Simulation summary

formula, symmetry, functional, wavenumber ν̃ of the most intense IR line [cm^-1], absolute infrared intensity of the most intense band [km/mol], IR intensity summed over all modes [km/mol], highest polar LO phonon frequency [cm^-1], expt.
monoclinic ZrHfS6, Pm, r2SCAN+rVV10 and r2SCAN, 245, 677, 1848, 537, -
monoclinic Nb4Ag2O11, Cc, r2SCAN, 434, 2367, 32254, 884, -
monoclinic Na3K2P3O10, C2/c, r2SCAN, 878, 1533, 7999, 1240, -
orthorhombic CuK2Br3, Pnma, r2SCAN+rVV10 and r2SCAN, 120, 101, 392, 180, -
clathrate-I silicon, -, r2SCAN, 381, 0.67, 2.13, 469, "Si (diamond, Fd-3m): zone-centre LO phonon = 520 cm⁻¹ (degenerate with TO, Raman)"
PdS2O7, P21/c, r2SCAN and HSE06, 1198, 1667, 7723, 1330, -
monoclinic TaSr2N3, C2/c, r2SCAN, 742, 1556, 6542, 966, -
skutterudite cobalt triantimonide, -, r2SCAN, 243, 1042, 2043, 282, -
triclinic PdAgF6, P-1, r2SCAN and HSE06, 559, 628, 2020, 647, -
orthorhombic CuYO3, Pnma, r2SCAN, 405, 448, 2908, 667, -
monoclinic YBa3Sb3, C2/c, r2SCAN+rVV10 and r2SCAN, 124, 366, 1694, 178, -
Bi2MoO6, Pca21, r2SCAN, 719, 1589, 12323, 947, -
orthorhombic PbTe2, Pnnm, r2SCAN+rVV10 and r2SCAN, 70, 148, 508, 106, -
Ba3AlS4Br, Pnma, r2SCAN+rVV10 and r2SCAN, 489, 583, 3033, 517, -
orthorhombic ScYBa2O5, Cmc2_1, r2SCAN, 270, 1062, 7392, 639, -
monoclinic ZnK2P4O12, Cc, r2SCAN, 994, 1603, 11806, 1324, -